DFT results

compound; space group; case; method; remark; formation energy [eV per atom]
Sr2Co2O5; Ima2; -; r2SCAN+rVV10; -; -2.15
In3AsSe6; Pm; -; r2SCAN+rVV10; -; -0.53
FrRhF₆; No. 148; -; HSE; -; -1.93
Gd2Sn0.5Ru1.5O7; Fd-3m; random alloy; r²SCAN; -; -2.49
LaPd₃In₂; No. 194; -; optB88-vdW; -; -0.70
Nb₂Mo₄IrPt; No. 47; -; HSE; doubtful: it includes the strain energy of another functional's geometry; -0.19
Sn₄GeTe₅; No. 79; -; HSE; -; -0.22
NbRhPt₁₄; No. 123; -; r²SCAN; -; -0.21
Al₄GeO₈; No. 12; -; r²SCAN; -; -2.96
alpha-GaAgO2; R-3m; -; RPA@r2SCAN; -; -1.43
Ru₃RhPt; No. 156; -; r²SCAN; -; 0.03
CoZn₃; No. 139; -; PET-OMat-S (machine-learned potential); -; -0.04